{"formula": "gold(I) sulfide", "sg": "P4/nmm", "xc": "r2SCAN+rVV10", "minimum Au–S interatomic distance [Å]": 2.39}
{"formula": "ordered Ga0.5Al0.5Te", "sg": "P-6m2", "xc": "r2SCAN+rVV10", "d_NN(Ga–Ga) [Å]": 2.43, "d_NN(Al–Al) [Å]": 2.56, "minimum Al–Te interatomic distance [Å]": 2.67, "minimum Ga–Te interatomic distance [Å]": 2.67}
{"formula": "Cs3PrAc2Se6", "sg": "C2/m", "xc": "r2SCAN+rVV10", "minimum Pr–Se interatomic distance [Å]": 3.02, "minimum Ac–Se interatomic distance [Å]": 3.12, "minimum Cs–Se interatomic distance [Å]": 3.61}
{"formula": "rock-salt sodium hydride", "xc": "DFT (r2SCAN)", "minimum Na–H interatomic distance [Å]": 2.40}
{"formula": "YAgTeSe", "sg": "P21", "xc": "r2SCAN+rVV10", "minimum Ag–Se interatomic distance [Å]": 2.76, "minimum Ag–Te interatomic distance [Å]": 2.81, "minimum Y–Se interatomic distance [Å]": 2.83}
{"formula": "cesium hexabromouranate(IV)", "sg": "Fm-3m", "xc": "r2SCAN+U", "minimum U–Br interatomic distance [Å]": 2.79, "minimum Cs–Br interatomic distance [Å]": 3.97}
{"formula": "Hf3CoGa3Ge2 (hafnium cobalt gallium germanide)", "sg": "P-62m", "xc": "DFT (r2SCAN)", "minimum Co–Ga interatomic distance [Å]": 2.48, "minimum Hf–Co interatomic distance [Å]": 2.59, "minimum Ga–Ge interatomic distance [Å]": 2.62}
{"formula": "SnTeI6", "sg": "C2/m", "xc": "r2SCAN+rVV10", "minimum Sn–I interatomic distance [Å]": 2.84, "minimum Te–I interatomic distance [Å]": 2.96}
{"formula": "KLiTeI6", "sg": "P312", "xc": "r2SCAN+rVV10", "minimum Li–I interatomic distance [Å]": 2.94, "minimum Te–I interatomic distance [Å]": 2.96, "minimum K–I interatomic distance [Å]": 3.44}
{"formula": "GeTaSe4", "sg": "C2/m", "xc": "r2SCAN+rVV10", "minimum Ta–Se interatomic distance [Å]": 2.58, "minimum Ge–Se interatomic distance [Å]": 2.60}
{"formula": "Zr2PdCu2 intermetallic", "sg": "P4/mbm", "xc": "DFT (r2SCAN)", "d_NN(Cu–Cu) [Å]": 2.43, "minimum Zr–Cu interatomic distance [Å]": 2.63, "minimum Pd–Cu interatomic distance [Å]": 2.73}
{"formula": "Hf3Pd4In intermetallic", "sg": "P4/mmm", "xc": "DFT (r2SCAN)", "minimum Hf–Pd interatomic distance [Å]": 2.81, "minimum Pd–In interatomic distance [Å]": 2.91}
{"formula": "BiSbF8", "sg": "P21/m", "xc": "r2SCAN+rVV10", "minimum Sb–F interatomic distance [Å]": 1.86, "minimum Bi–F interatomic distance [Å]": 2.21}
{"formula": "Ag3PtBr8 (silver platinum bromide)", "sg": "C222", "xc": "r2SCAN+rVV10", "minimum Pt–Br interatomic distance [Å]": 2.48, "minimum Ag–Br interatomic distance [Å]": 2.65}
{"formula": "ordered Hf0.5Ti0.5Rh", "sg": "P4/mmm", "xc": "DFT (r2SCAN)", "minimum Ti–Rh interatomic distance [Å]": 2.64, "minimum Hf–Rh interatomic distance [Å]": 2.88}
{"formula": "Ba2CaGa3Sn4 intermetallic", "sg": "P-4m2", "xc": "DFT (r2SCAN)", "minimum Ga–Sn interatomic distance [Å]": 2.79, "minimum Ca–Sn interatomic distance [Å]": 3.08, "minimum Ba–Ga interatomic distance [Å]": 3.69}